First-principles data

Au2CuMn [#123] was studied in r²SCAN, where its magnetic moment equals 1.09 μB/atom.

ZnPt4Co [#123] was studied in HISS, where its magnetic moment equals 0.44 μB/atom.

Al3Pd4Ge [#146] was studied in r²SCAN, where its magnetic moment equals 0.00 μB/atom.

SnLa4As2 [#122] was studied in r²SCAN+rVV10, where its magnetic moment equals 0.08 μB/atom.

Within r²SCAN, Pu4PS3 [#139] is found to have a magnetic moment of 0.00 μB/atom.

Within r²SCAN, Sc7SiS5 [Cmcm] is found to have a magnetic moment of 0.00 μB/atom.

Within optPBE-vdW, Zn4Ni11CoC2 [#69] is found to have a magnetic moment of 0.07 μB/atom.

Within PBEsol, TaCuO3 [#12] is found to have a magnetic moment of 0.00 μB/atom.